Task: estimate the r2SCAN-L result for AgGe2P3 (Imm2).
Answer: conventional cell volume 253.5 Å³ and number of formula units Z 2

Task: estimate the LDA result for SnBa2Te3 (P-3m1).
Answer: unit cell volume (6 atoms) 222.5 Å³

Task: estimate the r²SCAN result for Ir2CoCr (Pmmn).
Answer: conventional cell volume (Z = 2) 104.1 Å³ and volume per atom 13.01 Å³

Task: estimate the r²SCAN result for CdFeCsAs2 (P4/nmm).
Answer: unit-cell volume 273.7 Å³ and number of formula units Z 2

Task: estimate the GGA-PBEsol result for CuAuRb6O2 (P-6m2).
Answer: conventional cell volume 333.4 Å³ and number of formula units Z 1

Q: What does CHGNet 0.3.0 (machine-learned potential) give for La2FeAlO6 (P4/mmm)?
A: The unit cell volume is 116.7 Å³ and the number of atoms in the cell is 10.

Q: What does r2SCAN+rVV10 give for 3R-molybdenum ditelluride?
A: The cell volume (hexagonal axes, 9 atoms) is 232.4 Å³.

Q: What does SevenNet-l3i5+D3(BJ) (machine-learned potential) give for calcium indate (CaIn2O4) (Fd-3m)?
A: The unit cell volume (Z = 8) is 811.5 Å³.

Task: estimate the PET-OMAD-S (machine-learned potential) result for Ba2N2Cl (C2/c).
Answer: unit cell volume 456.0 Å³, number of formula units Z 4 and volume per atom 22.80 Å³

Task: estimate the r²SCAN result for Rh5BaAs2 (Immm).
Answer: unit cell volume (16 atoms) 278.9 Å³

Q: What does r²SCAN give for GaIrCoSc (F-43m)?
A: The unit cell volume (16 atoms) is 229.9 Å³ and the volume per atom is 14.37 Å³.

Q: What does GGA-PBEsol give for PtTiSr2O6 (I4/m)?
A: The unit cell volume is 238.4 Å³ and the number of formula units Z is 2.

Q: What does r²SCAN give for Co2PdMoGe2 (P4mm)?
A: The cell volume V (Z = 1) is 80.93 Å³ and the volume per atom is 13.49 Å³.

Task: estimate the SevenNet-l3i5 (machine-learned potential) result for lithium metatitanate (Li2TiO3) (Immm).
Answer: volume of the unit cell 106.3 Å³ and number of formula units Z 2

Q: What does GGA-PBEsol give for HgMg5O6 (C2/m)?
A: The volume of the unit cell is 247.1 Å³ and the number of atoms in the cell is 24.

Task: estimate the GGA-PBEsol result for KSnSb (P63mc).
Answer: cell volume 215.0 Å³, number of formula units Z 2 and volume per atom 35.83 Å³

Q: What does r2SCAN+rVV10 give for ThTlBr5 (Immm)?
A: The unit cell volume (Z = 2) is 641.8 Å³ and the volume per atom is 45.84 Å³.

Task: estimate the LDA+SOC result for LaKBr4 (P4/mmm).
Answer: unit-cell volume 187.7 Å³, number of atoms in the cell 6 and volume per atom 31.28 Å³

Task: estimate the GGA-PBE result for WCoSr2S6 (Fm-3m).
Answer: volume of the unit cell 832.4 Å³, number of formula units Z 4 and volume per atom 20.81 Å³

Q: What does rev-vdW-DF2 give for germanium(IV) chloride (GeCl4) (C2/c)?
A: The volume of the unit cell (20 atoms) is 578.1 Å³.

Task: estimate the r2SCAN+D3(BJ) result for CH3GeNO (Pnma).
Answer: cell volume V 350.3 Å³, number of atoms in the cell 28 and volume per atom 12.51 Å³

Task: estimate the HSE result for USr2P2O10 (C2/m).
Answer: volume of the unit cell 430.3 Å³ and number of atoms in the cell 30

Q: What does MACE-MPA-0+D3(BJ) (machine-learned potential) give for Li2MgO2 (P-3m1)?
A: The conventional cell volume is 42.64 Å³ and the number of formula units Z is 1.

Q: What does MACE-MPA-0 (machine-learned potential) give for ZrAu4 (Pnma)?
A: The conventional cell volume (20 atoms) is 369.6 Å³.

Q: What does r²SCAN give for HfEuP2 (R-3m)?
A: The volume of the conventional unit cell (hexagonal axes) is 256.2 Å³ and the number of atoms in the cell is 12.

Task: estimate the r²SCAN result for cubic holmium pyrogermanate.
Answer: unit-cell volume (Z = 8) 963.6 Å³

Task: estimate the r²SCAN result for beta-lanthanum.
Answer: unit cell volume (4 atoms) 147.6 Å³

Task: estimate the r²SCAN result for BaSr2Br5Cl (Amm2).
Answer: volume of the conventional unit cell 1101 Å³ and number of atoms in the cell 36

Task: estimate the r2SCAN+rVV10 result for La2VTe5 (Pm).
Answer: cell volume V (Z = 6) 1467 Å³

Q: What does r2SCAN+rVV10 give for NaLi2Ac3P4 (R-3m)?
A: The volume of the conventional unit cell (hexagonal axes, 30 atoms) is 736.2 Å³.

Task: estimate the GGA-PBEsol result for PbAlLa (I41md).
Answer: conventional cell volume 326.1 Å³ and number of atoms in the cell 12

Task: estimate the r²SCAN result for SnZr2GeTe2 (I4/mmm).
Answer: unit cell volume 558.7 Å³ and number of formula units Z 4